Computed values

Within r2SCAN, CuCo$_2$La$_5$ (I4/mcm, no. 140) is found to have an electrons per atom (filled shells, Cu 3d) of 9.7 and a band centre from the Fermi level (filled shells, Cu 3d) of -2.89 eV.
Within r2SCAN, BaZnB2O5 (C2) is found to have an energy above hull of 9 meV/atom, a cohesive energy of 5.96 eV/atom and a density of 4.27 g/cm³.
Within r2SCAN+D3(BJ)-ATM+SOC, Ga7P3As2Sb2 (P1) is found to have a calculated widest gap near the Fermi level of 0.838 eV and a calculated gap between filled and empty levels of 0.838 eV.
Within r2SCAN, AlRh$_5$Hf$_2$B$_2$ (P4/mbm, no. 127) is found to have a reflectance (450 nm) of 44 %, a reflectance (550 nm) of 49 %, a reflectance (633 nm) of 51 % and a reflectance (650 nm) of 52 %.
Fm-3m Pt(110) on Pm-3m MgAu(110) was studied in r2SCAN+rVV10, where its work of separation equals 3.38 J/m², its shortest distance across equals 2.52 Å and its contact potential equals 1.25 eV.
Experimentally, SrBi2Ta2O9 (Cmc21) has a surface electron affinity of 3.4 eV (film, XPS). The (101) facet of SBT (I4/mmm, no. 139) (terminated by a half layer of O, with Sr beneath, from the bulk band edges) was studied in HSE06, where its surface electron affinity equals 2.0 eV.
Within r2SCAN+rVV10 with HSE06 band edges, hydrogen at an interstitial site (H$_\text{i}$) in HgLiCsTe$_2$ (I-4m2, no. 119) (in the growth environment that most promotes this defect) is found to have a formation energy with Fermi level in mid gap of 1.55 eV.
wurtz-stannite HgCu$_2$SiSe$_4$ was studied in r2SCAN, where its electron density of states mass equals 0.083 m_e, its effective density of conduction states at 300 K equals 6e+17 per cm³, its distance to the next conduction band equals 0.57 eV, its hole mass equals 0.85 m_e, its hole density of states mass equals 1.1 m_e and its effective density of valence states at 300 K equals 2.8e+19 per cm³.